Computed values

* Ca4As2S (space group I-42d, tetragonal): r2SCAN powder SHG coefficient 3.31 pm/V, d_max for E(2ω) ∥ E(ω) 4.52 pm/V, Miller's delta 0.014 pm/V
* HgMg3S4 (space group P-43m, cubic): r2SCAN powder SHG coefficient 6.58 pm/V, d_max for E(2ω) ∥ E(ω) 8.99 pm/V, real part of the refractive index 2.15, Miller's delta 0.139 pm/V
* InS (indium monosulfide) (space group R3m, rhombohedral): r2SCAN powder SHG coefficient 63.7 pm/V, d_max for E(2ω) ∥ E(ω) 96.7 pm/V, Miller's delta 0.081 pm/V
* Bi3O7As (space group R3m, rhombohedral): r2SCAN powder SHG coefficient 6.75 pm/V, d_max for E(2ω) ∥ E(ω) 9.02 pm/V, Miller's delta 0.108 pm/V
* WCaSr2O6 (space group Pmmn, orthorhombic): r2SCAN powder SHG coefficient 0.00 pm/V, d_max for E(2ω) ∥ E(ω) 0.00 pm/V
* Ga2Ag2Se3S (space group C2, monoclinic): r2SCAN powder SHG coefficient 28.7 pm/V, d_max for E(2ω) ∥ E(ω) 43.1 pm/V, Miller's delta 0.114 pm/V
* C2H2O4Pb (lead formate) (space group P212121, orthorhombic): r2SCAN powder SHG coefficient 0.12 pm/V, d_max for E(2ω) ∥ E(ω) 0.16 pm/V, Miller's delta 0.009 pm/V
* half-Heusler SnPtTi (space group F-43m, cubic): r2SCAN powder SHG coefficient 39.3 pm/V, d_max for E(2ω) ∥ E(ω) 53.8 pm/V, real part of the refractive index 4.268, Miller's delta 0.008 pm/V
* Sc4Zr3O12 (scandium zirconate) (space group P1, triclinic): r2SCAN powder SHG coefficient 0.31 pm/V, d_max for E(2ω) ∥ E(ω) 0.45 pm/V, Miller's delta 0.007 pm/V
* YAl2N3 (space group Cmc21): r2SCAN powder SHG coefficient 2.61 pm/V, d_max for E(2ω) ∥ E(ω) 3.50 pm/V, Miller's delta 0.039 pm/V
* LiSrTa2O7H (space group Ama2, orthorhombic): r2SCAN powder SHG coefficient 3.61 pm/V, d_max for E(2ω) ∥ E(ω) 4.50 pm/V, Miller's delta 0.128 pm/V
* LN-type zinc metatitanate: r2SCAN powder SHG coefficient 11.0 pm/V, d_max for E(2ω) ∥ E(ω) 25.6 pm/V, Miller's delta 0.118 pm/V
* Cu3GaAl2Se6 (space group C2): r2SCAN powder SHG coefficient 14.8 pm/V, d_max for E(2ω) ∥ E(ω) 21.4 pm/V, Miller's delta 0.049 pm/V
* CuCd2GaTe4 (space group I-42m): r2SCAN powder SHG coefficient 101 pm/V, d_max for E(2ω) ∥ E(ω) 137 pm/V, Miller's delta 0.166 pm/V
* Mg2HfSnO6 (space group R3): r2SCAN powder SHG coefficient 1.89 pm/V, d_max for E(2ω) ∥ E(ω) 3.67 pm/V, Miller's delta 0.091 pm/V
* Au3P11 (space group Cm, monoclinic): r2SCAN powder SHG coefficient 44.7 pm/V, d_max for E(2ω) ∥ E(ω) 62.1 pm/V, Miller's delta 0.021 pm/V
* NbTa9O25 (space group I-4, tetragonal): r2SCAN powder SHG coefficient 1.04 pm/V, d_max for E(2ω) ∥ E(ω) 1.42 pm/V, Miller's delta 0.021 pm/V
* K3WOS4H (space group Pmn21, orthorhombic): r2SCAN powder SHG coefficient 1.93 pm/V, d_max for E(2ω) ∥ E(ω) 3.48 pm/V, Miller's delta 0.145 pm/V
* GeAs4Se8 (space group F-43m, cubic): r2SCAN powder SHG coefficient 44.0 pm/V, d_max for E(2ω) ∥ E(ω) 60.2 pm/V, real part of the refractive index 3.718, Miller's delta 0.021 pm/V
* AgCNH2S2 (space group I-42d, tetragonal): r2SCAN powder SHG coefficient 9.54 pm/V, d_max for E(2ω) ∥ E(ω) 13.0 pm/V, Miller's delta 0.146 pm/V
* KCdN3O6 (space group R3, rhombohedral): r2SCAN powder SHG coefficient 4.96 pm/V, d_max for E(2ω) ∥ E(ω) 7.63 pm/V, Miller's delta 0.981 pm/V
* La3WO9B (space group P63, hexagonal): r2SCAN powder SHG coefficient 0.50 pm/V, d_max for E(2ω) ∥ E(ω) 0.76 pm/V, Miller's delta 0.015 pm/V
* MgScO4B (space group Pmc21, orthorhombic): r2SCAN powder SHG coefficient 1.22 pm/V, d_max for E(2ω) ∥ E(ω) 1.89 pm/V, Miller's delta 0.101 pm/V
* Ta3AsP6O24 (space group R3, rhombohedral): r2SCAN powder SHG coefficient 0.98 pm/V, d_max for E(2ω) ∥ E(ω) 1.62 pm/V, Miller's delta 0.087 pm/V